Calculated properties

Q: What does r2SCAN+D3(BJ) give for a sheet of HfZrS3Te (Cm) (2 layers)?
A: The cleavage energy E_cl is 0.3 J/m^2.

Q: What does MACE-MPA-0+D3(BJ) (machine-learned potential) give for a 2D form of 3R-WS2 (4 layers)?
A: The cleavage energy E_cl is 0.5 J/m^2.

Task: estimate the rev-vdW-DF2 result for a 2D form of tetragonal Fe2PCl (P4mm) (1 layer).
Answer: cleavage energy E_cl 0.4 J/m^2

Task: estimate the PBE+D3(BJ) result for a 2D form of rhombohedral InTe (R3m) (3 layers).
Answer: cleavage energy E_cl 0.3 J/m^2

Q: What does PBE+D3(BJ) give for a 2D form of monoclinic TiSnS2Se2 (Pm) (3 layers) (remark: doubtful)?
A: The cleavage energy E_cl is 0.4 J/m^2.

Q: What does optB88-vdW give for a 2D form of trigonal GeSe2 (P-3m1) (1 layer)?
A: The cleavage energy E_cl is 0.4 J/m^2.

Task: estimate the PBE+D3(BJ) result for a 2D form of monoclinic Bi2Sb4Se2Te7 (Cm) (2 layers).
Answer: cleavage energy E_cl 0.4 J/m^2

Task: estimate the PBE+D3(BJ) result for a 2D form of 4H-SnS2 (P63mc) (5 layers).
Answer: cleavage energy E_cl 0.3 J/m^2

Q: What does rev-vdW-DF2 give for a sheet of FeC2N2Te2 (C2/m) (2 layers) (remark: doubtful)?
A: The cleavage energy E_cl is 0.3 J/m^2.

Task: estimate the r2SCAN+D3(BJ) result for a 2D form of monoclinic NbWSe4 (C2/m) (2 layers).
Answer: cleavage energy E_cl 0.5 J/m^2

Q: What does PBE+D3(BJ) give for a sheet of Ti2N2ClBr (R3m) (3 layers)?
A: The cleavage energy E_cl is 0.4 J/m^2.

Task: estimate the r2SCAN+D3(BJ) result for a sheet of O1-CoO2 (P-3m1) (4 layers) (remark: doubtful).
Answer: cleavage energy E_cl 0.4 J/m^2

Q: What does PBE+D4 give for a 2D form of monoclinic GaTe (C2/m) (2 layers) (remark: doubtful: it includes the strain energy of another functional's geometry)?
A: The cleavage energy E_cl is 0.6 J/m^2.

Task: estimate the PET-MAD-S 1.6+D3(BJ) (machine-learned potential) result for a 2D form of orthorhombic Sb2Se3 (Pnma) (1 layer).
Answer: cleavage energy E_cl 0.4 J/m^2

Q: What does PBE+D3(BJ) give for a 2D form of trigonal VAsBr (P3m1) (2 layers)?
A: The cleavage energy E_cl is 0.7 J/m^2.

Q: What does r2SCAN+rVV10 give for a 2D form of rhombohedral CrCl3 (R-3) (2 layers)?
A: The cleavage energy E_cl is 0.2 J/m^2.

Task: estimate the PBE+D3(BJ) result for a 2D form of ε-InSe (2 layers).
Answer: cleavage energy E_cl 0.3 J/m^2